## Bi₂MgFeO₆ (space group R3)
r2SCAN+U results
magnetic moment: 0.00 μB/atom